First-principles data

K2PbSTe [P21/m], +1.2% shear strain between [100] and [010] / PBEsol / calculated band gap: 1.15 eV
AgGa6Al3 [Cmc21] / r2SCAN / calculated band gap: 0.00 eV
Li₃Sm₂TmSe₆ [C2/m, no. 12] / r2SCAN (remark: 4f levels left out) / calculated band gap: 1.89 eV
CeUBr₂Cl₄ [Pm, no. 6] / HSE06 / calculated band gap: 2.66 eV
Mg₂ZnN₂ [I4/mmm, no. 139], at 12 GPa / LC-ωPBE / calculated band gap: 5.99 eV
CuHgAuSiS4 [I-4] / r2SCAN / calculated band gap: 0.34 eV
ScHfTaO₆ [P4₂nm, no. 102], +4.5% uniaxial strain along [100], other dimensions held / GW (G0W0@r²SCAN) / calculated band gap: 5.02 eV
Zr₃VPd₁₂ [P4/mmm, no. 123] / r2SCAN / calculated band gap: 0.00 eV
Na2ThPa2Te6 [C2/m] / HSE06 / calculated band gap: 0.00 eV
CH₄ [I4̄3m, no. 217] / HSE06+D3 (remark: doubtful: two programs disagree under rev-vdW-DF2) / calculated band gap: 9.45 eV
Ba₃SrNb₂O₉ [P3̄m1, no. 164], +3% uniaxial strain along [11-20] / DD-RSH-CAM / calculated band gap: 5.58 eV
Cd₃AsI₂Br [Pm, no. 6] / r²SCAN+rVV10 / calculated band gap: 1.42 eV
Fe2VS3 [P21/m] / HSE06 / calculated band gap: 0.89 eV
La3InGa3 [C2/m] / r2SCAN / calculated band gap: 0.00 eV
LaCu3Ti4O12 [Im-3] / HSE06 / calculated band gap: 0.00 eV
Mg₃Nb₂O₈ [C2/m, no. 12], -3% uniaxial strain along [100], other dimensions held / r2SCAN / calculated band gap: 4.77 eV